## ScBe13 in Fm-3c, #226
DFT-r2SCAN results
cell volume V: 1009 Å³
number of atoms in the cell: 112

## Cu2HgSnS2Se2 in P1, #1
DFT-r2SCAN results
conventional cell volume (Z = 2): 367.3 Å³
volume per atom: 22.96 Å³

## Mg2Cd2Hg2TeS5 in C2, #5
DFT-r2SCAN results
unit cell volume: 628.4 Å³
number of formula units Z: 2

## Ag2InGaTe4 in C2, #5
DFT-PBE results
volume of the conventional unit cell: 533.0 Å³
number of atoms in the cell: 16

## CaNb2Ir2 in I4/mmm, #139
DFT-r2SCAN results
conventional cell volume (Z = 2): 206.0 Å³

## Y6Ru4AgAu in I4/mmm
DFT-HSE06 results
cell volume: 498.8 Å³
number of atoms in the cell: 24

## Mg2Cu3As in R-3m, #166
HISS results
cell volume V (hexagonal axes, 18 atoms): 273.0 Å³
volume per atom: 15.16 Å³

## YRhInGa4 in P4/mmm, #123
SevenNet-0 (machine-learned potential) results
cell volume (7 atoms): 135.7 Å³
volume per atom: 19.38 Å³